First-principles data

We ran r2SCAN+U shifted to the HSE06 gap on RbCr2F7 (P2/m) and found that its real part of the refractive index at 589 nm with the electric field 44° off the a axis is 1.47, its nb(589 nm) is 1.48 and its refractive index at 589 nm at 31° to the c axis is 1.53.
When LaCuTa₂O₇Cl (P4/mmm, #123) is calculated with r2SCAN shifted to the HSE06 gap, the refractive index perpendicular to the c axis at 589 nm is 2.19 and the n (E ∥ c, λ = 589 nm) is 2.13.
When Li₆BeZrF₁₂ (I4₁/amd, #141) is calculated with r2SCAN shifted to the HSE06 gap, the refractive index perpendicular to the c axis at 589 nm is 1.44 and the n (E ∥ c, λ = 589 nm) is 1.43.
We ran r2SCAN+rVV10 shifted to the HSE06 gap on Ba₆BiP₃ (P2₁/m, #11) and found that its nb(589 nm) is 3.13, its refractive index at 589 nm at 49° to the c axis is 3.31 and its real part of the refractive index at 589 nm with the electric field 32° off the a axis is 3.76.
When HfSnO₄ (I4₁/a, #88) is calculated with r2SCAN shifted to the HSE06 gap, the refractive index perpendicular to the c axis at 589 nm is 2.13 and the n (E ∥ c, λ = 589 nm) is 2.05.
We ran r2SCAN+U+rVV10 shifted to the HSE06 gap on In₂VCl₅ (Imm2, #44) and found that its refractive index for 589 nm light polarised parallel to the a-axis is 2.05, its nb(589 nm) is 2.08 and its n (E ∥ c, λ = 589 nm) is 2.04.
We ran r2SCAN shifted to the HSE06 gap on SrSnO₃ (C2/m, #12) and found that its nb(589 nm) is 1.87, its refractive index at 589 nm nearly normal to the ab plane is 1.87 and its real part of the refractive index at 589 nm with the electric field 8° off the a axis is 1.93.
We ran r2SCAN shifted to the HSE06 gap on Ca2PtO4 (Pbca) and found that its refractive index for 589 nm light polarised parallel to the a-axis is 2.55, its nb(589 nm) is 2.64 and its n (E ∥ c, λ = 589 nm) is 2.28.
When TlMgSbS₃ (P2₁/m, #11) is calculated with r2SCAN+rVV10 shifted to the HSE06 gap, the refractive index at 589 nm at 17° to the c axis is 2.73, the real part of the refractive index at 589 nm with the electric field 15° off the a axis is 3.32 and the nb(589 nm) is 3.38.
We ran r2SCAN+rVV10 shifted to the HSE06 gap on Cs₃RbNa₂Bi₂ (P3m1, #156) and found that its refractive index perpendicular to the c axis at 589 nm is 2.82 and its n (E ∥ c, λ = 589 nm) is 3.35.
We ran r2SCAN+rVV10 shifted to the HSE06 gap on BaIn2Te2Se2 (Cccm) and found that its refractive index for 589 nm light polarised parallel to the a-axis is 3.02, its nb(589 nm) is 2.58 and its n (E ∥ c, λ = 589 nm) is 2.90.
We ran r2SCAN+U shifted to the HSE06 gap on Ti4O7 (P1) and found that its n(589 nm) at 53° from the b axis is 1.61, its refractive index at 589 nm at 36° to the c axis is 1.98 and its real part of the refractive index at 589 nm with the electric field 37° off the a axis is 2.16.